Simulation summary

1. Li₄Be₃As₃O₁₂Cl (No. 218): HSE06 theoretical minimum direct energy gap 6.60 eV, theoretical E_g (with SOC) 6.57 eV
2. Pd₈Mg₂Se (No. 71): r²SCAN unscreened Drude ħω_p 3.56 eV, unscreened plasma energy (minimum over polarisation directions) 3.45 eV, −ε_1/ε_2 at 633 nm 0.15, absorptance averaged over the solar spectrum in the opaque limit 40 %, visible light transmittance of a 10 nm film 25 %, hyperbolic window width 0.00 eV
3. magnesium molybdate (No. 15): HISS lowest zone-centre optic mode frequency (negative when imaginary) -137.5 cm^-1
4. gold (No. 225), Zn as a dilute alloying solute: r²SCAN (remark: it replaces Au) solution energy E_sol (elemental solute reference) -0.47 eV, solution energy at the solubility limit 0.13 eV, misfit volume ΔV -3.1 Å³ per solute atom, strongest solute–vacancy binding energy among neighboring sites 0.02 eV
5. Mg3Ir3Ga2B (P-62m): r²SCAN unscreened Drude ħω_p 3.13 eV, unscreened plasma energy (minimum over polarisation directions) 2.18 eV, lowest plasmon energy 19.58 eV, absorptance averaged over the solar spectrum in the opaque limit 47 %, visible light transmittance of a 10 nm film 24 %, hyperbolic window width 0.00 eV
6. CrSi₄O₁₀ (No. 2): r2SCAN+U shear modulus G 28.2 GPa, Young modulus 68.7 GPa, negative ratio of transverse to axial strain 0.22, ρ_calc 2.34 g/cm^3, bulk modulus under hydrostatic loading 33.8 GPa, elastic anisotropy (universal index) 2.4
7. barium tetragermanate (No. 150), wavelength: 193, thickness: 2000, diameter: 50, bias: 3, gap: HSE06, bands: semilocal, electron mobility: 66: a photodiode's simulation (drift-diffusion from r2SCAN and HSE06, with an input set by hand) (remark: with an input set by hand) photodiode f_3dB 4.61 GHz, QE at 193 nm 100 %, product of 3 dB bandwidth and QE 4.61 GHz, saturation current density J_sat 373.2 A/cm²
8. Rh₂RuCo (No. 123): r²SCAN unscreened plasma frequency 6.80 eV, rms band velocity at the Fermi level 5.14 ×10⁵ m/s, bulk resistivity × electron mean free path 5.86 ×10⁻¹⁶ Ω m², ω_p,min 5.76 eV, highest plasma frequency ω_p in any direction 7.26 eV, resistivity × MFP along the best axis 5.19 ×10⁻¹⁶ Ω m²
9. RuKCs₂Cl₆ (No. 225): r2SCAN+rVV10 μ_0M 0.039 T
10. AlAu (010) (No. 62), 5.3 Å thick film: r2SCAN+SOC D(E) averaged from about 0.2 eV below to about 0.2 eV above E_F 0.288 states/eV per atom
11. TiNi (P4/nmm): r2SCAN+rVV10 D(E) averaged from about 0.2 eV below to about 0.2 eV above E_F 1.195 states/eV per atom, mean Fermi velocity ⟨v_F⟩ 2.216 10⁵ m/s
12. AgKF₂ (No. 166): HSE06 (remark: doubtful: it includes the strain energy of another functional's geometry) enthalpy of formation -1.94 eV per atom
13. TlCuPuSe3 (Cmcm): HSE06 theoretical band gap E_g 0.57 eV
14. Te4AsP3Se2 (Cm): SCAN+rVV10 (remark: doubtful: the cell and its end members may not have kept one structure) ΔH_mix relative to Te₂As₂Se (R3̄m) and Te₂P₂Se (R3̄m) -1.744 meV per atom
15. ReMoTiS₆ (No. 8), under 3 GPa: PBEsol+DMFT maximum PM-phase persistent d-shell moment 0.106 μB, largest instantaneous d-shell magnetic moment 1.738 μB, quasiparticle mass renormalization 1.112
16. Mg₂LaP₂ (No. 164): r²SCAN enthalpy of formation -1.15 eV per atom
17. NpUK₂S₆ (No. 14): r2SCAN+rVV10 shifted to the HSE06 gap n(0) 2.84, ε_∞ 8.06, 589 nm refractive index 2.80, optical anisotropy Δn in the long-wavelength limit 0.029, birefringence at 589 nm 0.174, photon energy hν at the 1 per micron onset of direct absorption 1.56 eV
18. Pd₂Ni₂TiZr₂As₄ (No. 6): r²SCAN stiffness coefficient c44 71.7 GPa, stiffness coefficient c55 61.2 GPa, stiffness coefficient c66 73.0 GPa, stiffness coefficient c15 -5.1 GPa, stiffness coefficient c25 4.1 GPa, stiffness coefficient c35 -9.5 GPa
19. CsCl-type GaCo, shear strain of +4.5% between the [001] and [110] directions: r²SCAN lowest zone-centre optic mode frequency (negative when imaginary) 217.6 cm^-1
20. Mg₂BaP₂ (0001) (No. 164), top layer Mg, then P, from the bulk band edges: HSE06 E_vac − E_CBM 2.48 eV
21. NpIn₂CsBr₆ (No. 146): r2SCAN+rVV10 electron density-of-states effective mass 17 mₑ, effective conduction band density of states (300 K) 1.8e+21 cm^-3, energy distance to the next-lowest conduction band with the same spin orientation 0.09 eV, energy separation to the opposite-spin conduction band minimum 0.66 eV, valence-band density-of-states effective mass 14 mₑ, effective DOS N_v (T = 300 K) 1.4e+21 cm^-3
22. AgMg₃Sc₂ (No. 25): r²SCAN bulk modulus under hydrostatic loading 52.5 GPa
23. CuMn2O4 (I41/amd): HSE06 largest eigenvalue of the hole effective mass tensor 2.0 mₑ, valence-band density-of-states effective mass 0.75 mₑ, effective DOS N_v (T = 300 K) 1.6e+19 cm^-3
24. In2TiF6 (P-3m1): r2SCAN+U (remark: elastically unstable) ρ_calc 4.48 g/cm^3
25. Al₂CaBa₂P₄ (No. 12): PET-OMat-S+D3(BJ) (machine-learned potential) volume 24.3 Å^3/atom
26. MgCaSrSi₂O₇ (No. 4): r²SCAN (remark: signs depend on the cell's orientation) lattice contribution to the linear electro-optic coefficient r22 -0.95 pm/V, lattice contribution to the linear electro-optic coefficient r43 -0.41 pm/V, lattice contribution to the linear electro-optic coefficient r32 -0.35 pm/V, lattice contribution to the linear electro-optic coefficient r12 -0.37 pm/V, lattice contribution to the linear electro-optic coefficient r63 0.27 pm/V, lattice contribution to the linear electro-optic coefficient r41 0.07 pm/V
27. CaRhIn4 (Pmma): HSE06 + spin-orbit coupling intrinsic conductivity normalised by the relaxation time τ at 300 K 300 ×10¹⁸ per Ω m s, intrinsic conductivity normalised by the relaxation time τ at 600 K 300 ×10¹⁸ per Ω m s, intrinsic conductivity normalised by the relaxation time τ at 900 K 300 ×10¹⁸ per Ω m s
28. ZnAuNb₂ (No. 11): r²SCAN unscreened plasma frequency 3.24 eV, rms band velocity at the Fermi level 2.80 ×10⁵ m/s, bulk resistivity × electron mean free path 15.0 ×10⁻¹⁶ Ω m², ω_p,min 3.10 eV, highest plasma frequency ω_p in any direction 3.34 eV, resistivity × MFP along the best axis 13.8 ×10⁻¹⁶ Ω m²
29. PdSrH₆ (No. 166), uniaxial strain ε = -2.25% along [0001]: WC E_strained − E_unstrained 0.825 meV per atom, σ (uniaxial, tension positive) -1.228 GPa
30. Ni₅Sc (No. 191): r²SCAN real relative permittivity (n² − k²) at 633 nm -6.0, Im(ε) at 633 nm 23
31. Gd4GeO8 (Pnma): r²SCAN gadolinium 5d occupation number per atom 1.2, occupied Gd 5d band centre relative to the VBM -2.49 eV, gadolinium 4f occupation number per atom 7.1, occupied Gd 4f band centre relative to the VBM -2.30 eV, germanium 4s occupation number per atom 0.5, occupied Ge 4s band centre relative to the VBM -7.14 eV
32. AlAgAu₄Mg₂ (No. 166): PBEsol theoretical band gap E_g 0.00 eV